{"formula": "BaMg3In2", "sg": "C2/m", "xc": "r²SCAN", "unit cell volume [Å³]": 698.4, "number of formula units Z": 4}
{"formula": "Sn2GeSeTe2", "sg": "P-3m1", "xc": "GGA-PBEsol", "cell volume [Å³]": 165.8, "number of formula units Z": 1, "volume per atom [Å³]": 27.63}